First-principles data

PBEsol+DMFT at 600 K with a fixed double counting gives tetragonal Ti₇CrGa₈ in I4/mmm (double counting: fixed, bands: pbesol, kelvin: 600) a smaller of the magnetic-ion shares of the valence and conduction band edge states in DMFT, taken as 0 when no gap exists or a wide band sets it of 0.00 %.

r²SCAN+DMFT at 600 K with a fixed double counting gives cubic TaMn in Pm-3m (double counting: fixed, bands: r2scan, kelvin: 600) a smaller of the magnetic-ion shares of the valence and conduction band edge states in DMFT, taken as 0 when no gap exists or a wide band sets it of 0.00 %.

r²SCAN+DMFT at 600 K predicts that La2TiN3 in C2/c has a smaller of the magnetic-ion shares of the valence and conduction band edge states in DMFT, taken as 0 when no gap exists or a wide band sets it of 0.00 %.

r²SCAN+DMFT at 600 K with a fixed double counting gives hexagonal FeRu in P6₃/mmc (double counting: fixed, bands: r2scan, kelvin: 600) a smaller of the magnetic-ion shares of the valence and conduction band edge states in DMFT, taken as 0 when no gap exists or a wide band sets it of 0.00 %.